DFT results

Calculations on tetragonal La2Pt2Al in No. 127 with r2SCAN yield a magnetic moment per atom of 0.0 Bohr magnetons per atom.

With r2SCAN, we obtain for AgRuO3 in Fd-3m a density ρ of 6.63 g/cm³, a crystal binding energy relative to isolated atoms of 4.30 eV per atom and an electronic DOS g(EF) of 0.13 per eV per atom.

With PBE+D3(BJ), we obtain for a 2D slab of monoclinic NbWSe4 in No. 8 (number of layers: 1) a cleavage energy of 0.6 J m⁻².

With PBE, we obtain for hexagonal TiS in No. 187 (+2% strain applied along the [0001] axis) (remark: doubtful) a DOS near EF (about ±0.2 eV) of 0.190 states/eV per atom.

Calculations on TlBa2BiTe4 in C2/m with r2SCAN yield a density ρ of 6.26 g/cm³ and a decomposition energy (negative if stable) of 79 meV/atom.

With PBEsol with the coupling to phonons, we obtain for orthorhombic Ba2ZnGeSi2 in No. 44 a γ of 7.48 mJ/(mol K²).

With PET-OMAD-S (machine-learned potential), we obtain for trigonal CaMg2SbAs in No. 156 (superlattice with 3/3 periodicity) a κl,avg (300 K) of 2.911 W/mK, a lattice thermal conductivity perpendicular to the c axis at 300 K of 3.190 W/mK, a lattice thermal conductivity κL along c at 300 K of 2.352 W/mK and an average κL at 300 K (isotopically pure) of 2.933 W/mK.

With PBE, we obtain for a neutral vacancy on the Te sublattice (V_Te) (site 2 of 3) in monoclinic Hf3ZrSe5Te3 in No. 6 (supercell size: 24 atoms, reference: pure elements) (remark: doubtful: it includes the strain energy of another functional's geometry) a formation energy E_f of 2.8 eV.

With r2SCAN, we obtain for cubic FeCoGaGe in No. 216 a magnetic moment per atom of 0.0 Bohr magnetons per atom.

With PBEsol, we obtain for cubic Sc3YN in No. 221 (remark: without LO-TO splitting) a highest-frequency Γ mode without LO–TO splitting of 300 cm^-1.

Calculations on monoclinic K2GeTeS2 in No. 12 with r2SCAN+rVV10 yield a density ρ of 3.10 g/cm³, a decomposition energy (negative if stable) of 14 meV/atom and a crystal binding energy relative to isolated atoms of 3.41 eV per atom.

With r2SCAN, we obtain for tetragonal TaIr2Al in No. 123 (remark: doubtful) a phonon-limited basal-plane resistivity at 300 K of 8.781 micro-ohm cm.